Formula	Symmetry	Case	Theory	Remark	Result
film of orthorhombic CuSe₂(001) on trigonal CaZn₂P₂(10-11)	-	-	r²SCAN+rVV10	-	shortest distance across the interface 2.55 Å; interface dipole (ID) 0.97 eV
Hf6ZrTiPd4	I4mm	-	PET-MAD-S 1.6 (machine-learned potential)	-	G_H 34.44 GPa; VRH-averaged elastic modulus E 94.13 GPa; maximum zone-centre phonon frequency ω_max of the modelled cell 213.1 1/cm; ΔE_mix vs. P4mm Hf₃TiPd₂ and P4mm Hf₃ZrPd₂ 8.126 meV per atom; Poisson's ratio (Voigt–Reuss–Hill average) 0.367; longitudinal acoustic velocity (polycrystalline average) 3.704 km/s
MoMgSr₂N₄	#59	-	DFT (r2SCAN)	-	volume per atom 16.1 Å3/atom
Pd₃Ba₄O₉	#1	-	DFT (r2SCAN)	-	distance to the convex hull 0.0 meV per atom; cohesive energy per atom 4.77 eV/atom; crystal density 6.73 g/cm^3
Pd₈Mg₂As	#71	-	DFT (r2SCAN)	-	real permittivity ε′ at 633 nm -6.9; Im(ε) at 633 nm 19
Au₆LaSi₂	#123	-	DFT (r2SCAN)	-	volume per atom 18.8 Å3/atom
AgCo2Te4	Fd-3m	-	DFT (r2SCAN)	-	Ag 4d electron count per atom (filled states) 9.8; centre of gravity of the occupied Ag 4d states with respect to the Fermi energy -4.84 eV; Co 3d electron count per atom (filled states) 8.0; centre of gravity of the occupied Co 3d states with respect to the Fermi energy -1.62 eV; Te 5s electron count per atom (filled states) 1.8; centre of gravity of the occupied Te 5s states with respect to the Fermi energy -11.67 eV
Ga₂IrNiLa	#129	-	DFT (r2SCAN)	-	volume-normalized absorption cross section of a small nanosphere in water (400–700 nm) 17 μm²/μm³; volume-normalized absorption cross section of a small nanosphere in water (700–1350 nm) 5.7 μm²/μm³
cubic CaSe(100)/rhombohedral KHoS₂(10-14) heterojunction	-	-	r²SCAN+rVV10 with HSE06 band edges	4f levels left out	E_v(film) - E_v(substrate) 0.644 eV; E_c(film) - E_c(substrate) 0.311 eV
CsTlSe₂O₈	#148	-	DFT (r2SCAN)	-	m_e* 0.75 m0
GaTa₂C MAX phase	-	uniaxial strain ε = +1.2% along [1-100]	DFT (r2SCAN)	-	softest optical mode frequency at q = 0 (negative if unstable) 63.78 1/cm
HfZrAu4	P4/mmm	(110) surface, ending in HfZrAu4 over HfZrAu4	DFT (r2SCAN)	-	surface formation energy 1.20 J m⁻²
FeY₂LaSr	#123	-	DFT (r2SCAN)	-	ω_p 1.81 eV; Fermi velocity v_F (rms) 2.40 ×10⁵ m/s; product of electrical resistivity ρ and carrier mean free path λ 38.8 ×10⁻¹⁶ Ω m²; ħω_p,min 1.29 eV; largest principal plasma frequency 2.02 eV; ρ × λ (best axis) 31.8 ×10⁻¹⁶ Ω m²
Mg₄LaSi₂	#136	-	DFT (r2SCAN)	-	L* value 79; color coordinate a* 1; b* (CIELAB color) 3; C* value in CIELAB color space 3
HfNiBi₂O₆	#11	-	r²SCAN+U+rVV10	-	crystal density 9.84 g/cm^3; energy above the lowest-energy combination of other phases 41 meV per atom
D022 Al₃Nb	#139	-	r²SCAN + SOC	The undoped crystal's own electrons and holes change the coefficient by 10 μV/K or more up to 10²¹ per cm³ at 300 K, up to 10²¹ at 600 K and up to 10²¹ at 900 K, and the second set's often at heavier doping and lower temperature too. Those values hang on the overlap, and on giving electrons and holes the same relaxation time. HSE06 gives these bands no gap	Seebeck coefficient at zero doping and T = 300 K 1 μV/K; Seebeck coefficient at zero doping and T = 600 K 14 μV/K; Seebeck coefficient at zero doping and T = 900 K 19 μV/K
PdTeI	#131	-	PBEsol + SOC	-	T_c (μ* = 0.10) 0.76 K; T_c (μ* = 0.16) 0.19 K
AgCrF4	Cmmm	-	r²SCAN+U	-	magnetic moment at the Cr site 2.38 μ_B
CaSrSi (001)	#62	Sr-terminated, with Si beneath	DFT (r2SCAN)	-	outward relaxation of surface Sr atoms relative to the slab center -0.06 Å
HgMg₃S₄	#31	nitrogen on the sulfur site (NS), Wyckoff position 4b at (0.24, 0.34, 0.13)	r²SCAN with HSE06 band edges	further charges may be stable	(2+/3+) thermodynamic transition level above the valence band edge 0.23 eV; (2+/3+) thermodynamic transition level below the conduction band edge 2.99 eV; (+/2+) thermodynamic transition level above the valence band edge 0.52 eV; (+/2+) thermodynamic transition level below the conduction band edge 2.70 eV; (-/+) thermodynamic transition level above the valence band edge 1.10 eV; (-/+) thermodynamic transition level below the conduction band edge 2.12 eV
Cu3NbSe2S2	Cmm2	-	DFT (r2SCAN)	-	r.m.s. amplitude of vibration of selenium parallel to the a axis at 298 K 0.091 Å; root mean square displacement (RMSD) of Se along the crystallographic b axis at 298 K 0.107 Å; root mean square atomic displacement (Se, ∥ c, 298 K) 0.100 Å; r.m.s. amplitude of vibration of sulfur parallel to the a axis at 298 K 0.103 Å; root mean square displacement (RMSD) of S along the crystallographic b axis at 298 K 0.094 Å; root mean square atomic displacement (S, ∥ c, 298 K) 0.099 Å
MoYSr₂O₆	#12	-	r²SCAN+U	-	net magnetization 0.00 Bohr magnetons per atom
GaZnCu₂Y	#44	-	DFT (r2SCAN)	-	Y 4d projected DOS at the Fermi level (states/eV per Y atom) 1.01; Cu 3d projected DOS at the Fermi level (states/eV per Cu atom) 0.14; Zn 3d projected DOS at the Fermi level (states/eV per Zn atom) 0.016; Ga 4s projected DOS at the Fermi level (states/eV per Ga atom) 0.048; Ga 4p projected DOS at the Fermi level (states/eV per Ga atom) 0.70
InCa₂N	#63	-	r²SCAN + SOC	The undoped crystal's own electrons and holes change the coefficient by 10 μV/K or more up to 10²¹ per cm³ at 300 K, up to 10²¹ at 600 K and up to 10²¹ at 900 K, and the second set's often at heavier doping and lower temperature too. Those values hang on the overlap, and on giving electrons and holes the same relaxation time. r2SCAN can close a real gap. HSE06 gives these bands no gap	ratio of c-axis electrical conductivity to relaxation time at 300 K without doping 120 ×10¹⁸ per Ω m s; ratio of c-axis electrical conductivity to relaxation time at 600 K without doping 130 ×10¹⁸ per Ω m s; ratio of c-axis electrical conductivity to relaxation time at 900 K without doping 130 ×10¹⁸ per Ω m s
FeLaSi₂	#63	-	DFT (r2SCAN)	-	La 5d projected DOS at the Fermi level (states/eV per La atom) 0.33; La 4f projected DOS at the Fermi level (states/eV per La atom) 0.066; Fe 3d projected DOS at the Fermi level (states/eV per Fe atom) 0.73; Si 3p projected DOS at the Fermi level (states/eV per Si atom) 0.13
Ca₆Se₅	#12	calculated at 600 K	r²SCAN+rVV10	-	50% quantile of the κ_L-weighted phonon frequency distribution for a 100 nm grain size 71 1/cm; 90% quantile of the κ_L-weighted phonon frequency distribution for a 100 nm grain size 128 1/cm
AlZn₃Sr₂	#8	-	DFT (r2SCAN)	-	real permittivity ε′ at 633 nm -9.0; Im(ε) at 633 nm 22
Cu₂CoTa	#59	-	DFT (r2SCAN)	-	ΔE_f 0.02 eV/atom
CsOsO4	I41/a	-	DFT (r2SCAN)	-	m*_DOS (electrons) 7.2 m0; effective density of states for electrons at T = 300 K 4.9e+20 per cm³; splitting between the lowest CB and the next like-spin CB 0.26 eV; effective hole mass 17 m0; hole density-of-states effective mass 21 m0; VB effective density of states at 300 K 2.5e+21 per cm³
HfTi4N6	Cmcm	-	DFT (r2SCAN)	-	volume-normalized absorption cross section of a small nanosphere in water (400–700 nm) 8.2 μm²/μm³; volume-normalized absorption cross section of a small nanosphere in water (700–1350 nm) 15 μm²/μm³
Zn₅PtY₆	#65	-	DFT (r2SCAN)	-	450 nm reflectance 45 %; 550 nm reflectance 48 %; 633 nm reflectance 49 %; 650 nm reflectance 49 %
SnTi₂Ba₂O₈	#12	-	SevenNet-0 (machine-learned potential)	-	volume per atom 15.6 Å3/atom